Simulation summary

Q: What does r2SCAN+U+rVV10 give for manganese vanadium fluoride (MnVF₈) [C2/m]?
A: The magnetic moment is 0.00 μB per formula unit.

Task: estimate the GGA-PBE result for Hf₉Mn₈Ni₃ intermetallic [I4/m] (remark: another spin order may be lower).
Answer: total spin moment 7.08 μB per formula unit

Q: What does r2SCAN+U+rVV10 give for copper oxide (Cu₂O) [C2/m]?
A: The total spin moment per formula unit is 0.00 μB.

Task: estimate the r²SCAN result for FePd₆Cu intermetallic [P4/mmm].
Answer: magnetic moment 5.06 μB per formula unit